Simulation summary

compound & symmetry & theory & remark & result \\
\hline
ThOCl & R$\bar{3}$m, No. 166 & r²SCAN+rVV10 & - & cell volume (hexagonal axes, Z = 6) 393.7 Å³ \\
Sr2IrPtC2 & Pmmm & r²SCAN & - & unit cell volume (6 atoms) 119.5 Å³; volume per atom 19.91 Å³ \\
TiNb$_{3}$C$_{2}$N$_{2}$ & P3m1, No. 156 & PET-OMat-S (machine-learned potential) & - & cell volume V 178.9 Å³; number of formula units Z 2 \\
Ta$_{2}$O$_{5}$ & C2/m, No. 12 & r²SCAN & doubtful: it relaxed to a cell whose proportions differ from the given one's by over 8% & unit cell volume 244.8 Å³; number of atoms in the cell 14 \\